{"formula": "trigonal CsKTeSe", "sg": "P3m1", "case": "+1.2% axial strain in the [11-20] direction", "xc": "WC", "direction-averaged hole mass mh (harmonic mean) [mₑ]": 1.824}
{"formula": "C-type Lu2Si2O7(010) slab", "case": "outermost layer Lu, subsurface 2 O", "xc": "r2SCAN", "Δz of surface Lu (positive away from the slab center) [Å]": -0.25}
{"formula": "monoclinic NdEr3S6", "sg": "P2_1/m", "case": "hydrogen at an interstitial site", "xc": "DD-RSH-CAM", "remark": "4f levels left out", "(+1/-1) defect level above the top of the valence band [eV]": 1.61, "(+1/-1) defect level below the bottom of the conduction band [eV]": 0.50}
{"formula": "Li4Al3Ge3O12Br", "sg": "P-43n", "case": "at 300 K", "xc": "r2SCAN", "cubic anharmonic force as a percentage of the harmonic force at classical thermal displacements": 16, "percentage contribution of four-phonon processes to the scattering of heat-carrying phonons": 7, "coherences' conductivity κC as a percentage of total lattice thermal conductivity": 8}
{"formula": "tetragonal Rb2BaPt2(CN)8", "sg": "P4/mmm", "xc": "r2SCAN", "rms vibrational amplitude of rubidium in the c direction at 298 K [Å]": 0.188, "298 K rms displacement ⟨u_⊥c²⟩^(1/2) of rubidium atoms [Å]": 0.187, "rms vibrational amplitude of barium in the c direction at 298 K [Å]": 0.149, "298 K rms displacement ⟨u_⊥c²⟩^(1/2) of barium atoms [Å]": 0.115, "rms vibrational amplitude of platinum in the c direction at 298 K [Å]": 0.148, "298 K rms displacement ⟨u_⊥c²⟩^(1/2) of platinum atoms [Å]": 0.130}
{"formula": "rhombohedral YOF", "case": "substitutional sulfur impurity at the fluorine site, at the chemical potential limit most favorable to the defect", "xc": "r²SCAN with HSE06 band edges", "remark": "further charges may be stable", "E_form at the VBM (q = +3) [eV]": -2.58, "E_form at the VBM (q = +2) [eV]": -0.41, "E_form at the VBM (q = +1) [eV]": 1.05, "E_form at the VBM (q = 0) [eV]": 3.69, "E_form at the VBM (q = -1) [eV]": 5.84}
{"formula": "GaAlN2", "sg": "Pmmn", "case": "at 8 GPa", "xc": "HSE06", "calculated E_gap [eV]": 3.77}
{"formula": "monoclinic Y2CoPtO6", "sg": "P2_1/c", "xc": "r²SCAN+U", "remark": "without LO-TO splitting", "maximum zone-center phonon frequency (no LO-TO splitting) [cm-1]": 619}
{"formula": "trigonal Ga2Al2PBi3", "sg": "P3m1", "xc": "PET-MAD-S 1.6 (machine-learned potential)", "formation energy per atom [eV/atom]": -0.08}
{"formula": "orthorhombic KLuCoO3", "sg": "Cmcm", "xc": "HSE06", "calculated Eg (direct) [eV]": 3.54}
{"formula": "Zr2PdNi2", "case": "thin film exposing the (100) face, ca. 10 Å thick, in the ordered crystal's own setting, outermost Ni sites occupied by Au", "xc": "PBEsol", "DOS within ~0.2 eV of EF [states/eV per atom]": 0.770}
{"formula": "tetragonal BaPd2Sb2", "sg": "I4/mmm", "case": "+3.6% axial strain in the [100] direction", "xc": "PBEsol", "mean atomic volume [Å³/atom]": 24.5}
{"formula": "CsCa2O6I", "sg": "R3", "xc": "HLE16", "orientationally averaged electronic relative permittivity εr,∞": 2.876, "zero-frequency electronic refractive index (directional average)": 1.696, "ne − no": -0.036}
{"formula": "tetragonal Sr5Se4S", "sg": "I4/mmm", "xc": "r²SCAN+rVV10 and r²SCAN", "hole Fröhlich parameter αh": 2.19, "polaron binding energy for holes [meV]": 62, "effective mass of the hole polaron [mₑ]": 1.1, "mean polar LO phonon energy [meV]": 27}
{"formula": "monoclinic CsAgLaCl5", "sg": "C2/c", "xc": "r²SCAN+rVV10", "ΔE(VB1–VB2) [eV]": 0.04}
{"formula": "hexagonal K3LaTe2O9", "sg": "P6_3/mmc", "xc": "r2SCAN", "number of 5s electrons per tellurium atom in filled states": 0.7, "centre of gravity of the occupied Te 5s states with respect to the top of the valence band [eV]": -8.97, "number of 5p electrons per tellurium atom in filled states": 1.3, "centre of gravity of the occupied Te 5p states with respect to the top of the valence band [eV]": -4.86, "number of 2p electrons per oxygen atom in filled states": 5.0, "centre of gravity of the occupied O 2p states with respect to the top of the valence band [eV]": -1.97}